Calculated properties

PdAu4In (P-1) was studied in HSE, where its conventional cell volume equals 105.4 Å³, its number of atoms in the cell equals 6 and its volume per atom equals 17.57 Å³.

KPN2 (Fd-3m) was studied in GGA-PBEsol, where its cell volume V (32 atoms) equals 411.6 Å³.

Within SevenNet-l3i5 (machine-learned potential), Ir2P3N (P21) (remark: doubtful: it relaxed to a cell whose proportions differ from the given one's by over 8%) is found to have a cell volume V of 174.0 Å³ and a number of atoms in the cell of 12.

Within WC, Cu3Ag (Pmm2) is found to have a unit cell volume of 51.52 Å³ and a number of formula units Z of 1.

Within GGA-PBE, NbAl12 (Im-3) is found to have a unit cell volume of 450.6 Å³ and a number of atoms in the cell of 26.

Ru3CoCu6Al2 (Cm) was studied in GGA-PBEsol, where its volume of the unit cell equals 293.6 Å³ and its number of atoms in the cell equals 24.

NbW (P4/nmm) was studied in MACE-MPA-0 (machine-learned potential), where its unit cell volume (8 atoms) equals 137.0 Å³.

Within r²SCAN, double perovskite Ba2NiOsO6 is found to have a volume of the unit cell (40 atoms) of 518.8 Å³.

Within PBE0, Ba7SrCaSi12O15(CN2)6N8 (P1) is found to have a cell volume V of 948.6 Å³ and a number of atoms in the cell of 62.

Within r²SCAN, Li2AuF5 (P-1) is found to have a unit cell volume of 208.2 Å³, a number of formula units Z of 2 and a volume per atom of 13.01 Å³.

Within r²SCAN+D4, YSb3Te6 (P21/m) is found to have a cell volume V of 672.2 Å³ and a number of formula units Z of 2.

C11H17ClPd (P-1) was studied in r²SCAN+rVV10, where its volume of the unit cell (60 atoms) equals 498.0 Å³.

Within GGA-PBEsol, LaPtGe (I41md) is found to have a volume of the conventional unit cell of 269.0 Å³, a number of formula units Z of 4 and a volume per atom of 22.42 Å³.

Ra2SnCl6 (P31m) was studied in r²SCAN+rVV10, where its unit-cell volume equals 262.4 Å³ and its number of formula units Z equals 1.

YInSe2 (R-3m) was studied in LDA, where its conventional cell volume (hexagonal axes) equals 314.4 Å³ and its number of formula units Z equals 3.

Rb2V2O5 (C2/m) was studied in r²SCAN+rVV10, where its unit cell volume equals 281.7 Å³, its number of atoms in the cell equals 18 and its volume per atom equals 15.65 Å³.

Within LDA, AgAlSn (F-43m) is found to have a conventional cell volume of 252.2 Å³, a number of formula units Z of 4 and a volume per atom of 21.01 Å³.

BaSi2 (P6/mmm) was studied in r²SCAN+SOC, where its unit-cell volume equals 75.12 Å³, its number of atoms in the cell equals 3 and its volume per atom equals 25.04 Å³.

Within LDA, Sn2SSe (Pmc21) is found to have a cell volume V (8 atoms) of 194.9 Å³.

Within GGA-PBEsol, Mn3AgN (P-4m2) is found to have a unit-cell volume of 57.71 Å³ and a number of atoms in the cell of 5.

Mn3FeSnAs (Pmm2) was studied in r²SCAN, where its unit cell volume equals 98.52 Å³ and its number of atoms in the cell equals 6.

Within r²SCAN, Mg5Tl2In12Si5As4P20 (I-42m) is found to have a conventional cell volume (Z = 2) of 2319 Å³ and a volume per atom of 24.16 Å³.

SrCuO6I (P-31c) was studied in MACE-MPA-0 (machine-learned potential), where its unit cell volume (18 atoms) equals 256.5 Å³.

YScAsTe (R3m) was studied in PET-OMat-S (machine-learned potential), where its volume of the unit cell (hexagonal axes) equals 300.9 Å³ and its number of atoms in the cell equals 12.